Calculated properties

Within r2SCAN+rVV10, CsInCl2F2 in P4/mmm is found to have a minimum In–F interatomic distance of 2.11 angstrom, a minimum In–Cl interatomic distance of 2.46 angstrom and a minimum Cs–Cl interatomic distance of 3.47 angstrom.

Within PET-MAD, anharmonic (SCPH), on a structure that the potential relaxed and DFT didn't, YGa3B4O12 in R32, rhombohedral (temperature: 300) is found to have a MLIP-based SCPH anharmonicity σ at T = 300 K excluding zero-point fluctuations of 0.19.

Within r2SCAN+rVV10 shifted to the HSE06 gap, KCaZnBr5 in C2/c, monoclinic is found to have a long-wavelength limit of the optical refractive index n∞ of 1.74, a high-frequency dielectric constant of 3.04, a refractive index at 589 nm of 1.78, a Δn (long-wavelength limit) of 0.022, a Δn at 589 nm of 0.024 and a V-number of 33.

CeNiF6 in Fm-3m was studied in r2SCAN+U, where its volume per atom equals 18 Å³ per atom.

Fe3CoPd4 in C2/m was studied in r²SCAN, where its minimum Fe–Pd interatomic distance equals 2.65 angstrom and its minimum Fe–Co interatomic distance equals 2.66 angstrom.

Ba2Pt5Au5 in Pmmm, orthorhombic was studied in r²SCAN, where its unscreened Drude plasma energy equals 3.94 eV, its smallest principal Drude plasma energy ħω_p equals 3.24 eV, its energy of the lowest-lying plasmon equals 23.87 eV, its plasmonic FOM (−Re ε/Im ε) at 633 nm equals 0.06, its opaque-surface solar absorptance α_sol equals 45 % and its fraction of daylight transmitted by a 10-nm-thick film equals 24 %.

Zr2CO in P4/mmm, tetragonal was studied in AM05, where its volume per atom equals 12 Å³ per atom.

The (11-20) facet of Zn2InAlSeS4 in R3m, rhombohedral was studied in r2SCAN+rVV10, where its surface energy equals 0.6 J m-2.

Within r2SCAN shifted to the HSE06 gap, B2SeS2 in I4_1md, tetragonal is found to have a photon energy hν at the 1 per micron onset of direct absorption of 3.70 eV, a theoretical optical absorption onset relative to Eg of 0.70 eV, a photon energy hν at the 10 per micron onset of direct absorption of 4.23 eV, a direct optical absorption coefficient α at λ = 589 nm of 0.00 per μm and an ideal PCE at 0.5 μm absorber thickness (direct transitions only) of 1.2 %.

Within r²SCAN, V2MoMn3B4 in Amm2 is found to have a second-order elastic constant C11 of 418 GPa, a second-order elastic constant C12 of 149 GPa, a second-order elastic constant C13 of 130 GPa, a second-order elastic constant C22 of 454 GPa, a second-order elastic constant C23 of 81.0 GPa and a second-order elastic constant C33 of 466 GPa.

Sn7S5SeTe in R3m, rhombohedral was studied in PBEsol, where its theoretical smallest valence-to-conduction band gap at the same k-point equals 0.286 eV.

Within r²SCAN, CaLaON in P4/mmm, tetragonal is found to have a ∂Eg/∂p of -40.4 meV/GPa, a theoretical hydrostatic deformation potential of the gap (dE_g/dlnV) of 4.90 eV, a theoretical aV (lowest direct gap) of 4.98 eV and a bulk modulus of 121 GPa.

Y2Se3 in R-3c, rhombohedral (constrained to the La2Se3 lattice) was studied in PBEsol, where its total (electronic + ionic) dielectric constant equals 26.

Sr3Al2O6 in R32, rhombohedral was studied in the study of doping limits (r2SCAN, against HSE06's band edges), where its depth of the n-type pinning level below the bottom of the conduction band equals 0.76 eV.

Within rev-vdW-DF2, a Va_Pd⁰ center (8-fold site) in Sr3Pd4Bi2Sb2 in P-3m1, trigonal (44 atoms per supercell) is found to have a DOS within ~0.4 eV of EF of 0.411 states/eV per atom.

NiPt in P4/nmm was studied in r²SCAN, where its G-modulus equals 92.5 GPa, its Young's modulus E equals 246 GPa, its Poisson's coefficient ν equals 0.33, its density equals 16.1 g/cm3, its bulk modulus equals 238 GPa and its universal elastic anisotropy index equals 0.78.